[r²SCANh] KAgF4 (space group I4/mcm): conventional cell volume (24 atoms) = 391.9 Å³
[rev-vdW-DF2] As9Se4S2 (space group #2) (remark: doubtful: the cells may differ in a second way, such as a distortion that only some of them made, so their differences needn't come from the stated change): conventional cell volume (Z = 1) = 326.0 Å³, volume per atom = 21.73 Å³
[r2SCAN meta-GGA] ordered TiIn0.8Al0.2 (space group #123): conventional cell volume = 185.3 Å³, number of atoms in the cell = 10
[LAK] InAlAsSb (space group #160): conventional cell volume (hexagonal axes, 12 atoms) = 363.2 Å³
[PET-OMAD-S (machine-learned potential)] ordered CdTe0.5Se0.5 (space group #115): conventional cell volume (4 atoms) = 124.4 Å³
[HSE06 hybrid DFT] FeIr2Rh2 intermetallic (space group #8) (remark: not the ground state): conventional cell volume (10 atoms) = 136.6 Å³
[optB86b-vdW] cubic gadolinium oxide: conventional cell volume = 1256 Å³, number of atoms in the cell = 80, volume per atom = 15.70 Å³
[rVV10] GST124 (space group #160): conventional cell volume (hexagonal axes, Z = 3) = 687.9 Å³
[MACE-MPA-0 (machine-learned potential)] Li2CdSiS3Te (space group Cm): conventional cell volume (Z = 2) = 373.1 Å³, volume per atom = 23.32 Å³
[DFT (PBEsol)] strontium nickel aluminum germanide (SrNiAlGe2) (space group #107): conventional cell volume = 187.1 Å³, number of formula units Z = 2, volume per atom = 18.71 Å³
[DFT (PBEsol)] Ni3Mo2Al intermetallic (space group #123): conventional cell volume (6 atoms) = 74.12 Å³
[DFT (PBEsol)] YScZnIn intermetallic (space group #131): conventional cell volume (8 atoms) = 175.7 Å³, volume per atom = 21.96 Å³
[SevenNet-l3i5 (machine-learned potential)] Fe5Co3PdNi intermetallic (space group #99): conventional cell volume (10 atoms) = 119.3 Å³, volume per atom = 11.93 Å³
[r²SCAN+rVV10] CuGaSi2P4 (space group I-4): conventional cell volume (Z = 2) = 292.0 Å³, volume per atom = 18.25 Å³
[r2SCAN meta-GGA] FeCo3Ga2 intermetallic (space group #123): conventional cell volume (Z = 1) = 69.78 Å³
[PET-OMAD-S (machine-learned potential)] WSiN2 (space group #156): conventional cell volume (4 atoms) = 41.58 Å³